Crystal	Space group	System	Method	Remark	Result
NaLi2YP2	P-3m1	-	DFT-HSE06	-	formation enthalpy -1.04 eV atom⁻¹
CuAl5S8	F-43m	(110) surface, ending in S (out of AlS2) over AlS (out of AlS2) and CuAl3S4, from the bulk band edges	DFT-HSE06	-	surface electron affinity χ 3.94 eV
Li2MnGe3O8	R-3m	-	r2SCAN+U	-	nearest-neighbour Ge–O distance 1.89 Å; nearest-neighbour Li–O distance 1.92 Å; nearest-neighbour Mn–O distance 2.16 Å
Al3MnPt4	R-3m	-	DFT-r2SCAN	-	absorptive part of the interband relative permittivity at 0.5 eV 92; absorptive part of the interband relative permittivity at 0.75 eV 67; absorptive part of the interband relative permittivity at 1 eV 30; absorptive part of the interband relative permittivity at 1.25 eV 15; absorptive part of the interband relative permittivity at 1.5 eV 13; absorptive part of the interband relative permittivity at 2 eV 8.9
barium metavanadate (110)	C222	-	DFT-r2SCAN	perhaps lowered by a distortion	surface energy per unit area 0.61 J/m²
F-43m AlAs(111)A/R-3m GaGeTe(0001) heterostructure	-	-	r2SCAN+rVV10 with HSE06 band edges	-	Ev(AlAs) - Ev(GaGeTe) 0.293 eV; Ec(AlAs) - Ec(GaGeTe) 1.47 eV
amorphous Hf2Si2O5N2	-	Ag on Si's site, mean over sites	DFT-HSE06	this method missed its lab check in oxides; a learned potential made the glass	E_vert(0→-1) referenced to the valence band maximum 2.75 eV; EC − Et, vertical transition 0 → -1 1.59 eV; E_vert(-2→-1) referenced to the valence band maximum 0.73 eV; EC − Et, vertical transition -2 → -1 3.60 eV; E_vert(-2→-3) referenced to the valence band maximum 3.32 eV; EC − Et, vertical transition -2 → -3 1.07 eV
ordered Ba0.5Ca0.5F2	I41/amd	-	r2SCAN+U	-	density 4.26 g cm⁻³; ΔE vs. competing phases 55 meV/atom
Ag2Cu2Pt3	C2/m	-	DFT (LDA)	-	mean density of states in a window of roughly ±0.2 eV centred on EF 0.597 states/eV per atom
Ac2CeSe6Tl3	C2/m	-	r2SCAN+rVV10	-	energy above the convex hull 23 meV/atom; E_coh 4.56 eV atom⁻¹; density 7.08 g cm⁻³
CaRh2	P63/mmc	-	DFT-r2SCAN	-	Re(ε) at 633 nm -5.6; dielectric loss factor ε″ at 633 nm wavelength 20
GeSSe5Sn2	P3m1	-	DFT (LDA)	-	lowest optical phonon frequency at Γ (imaginary shown as negative) 20.53 cm-1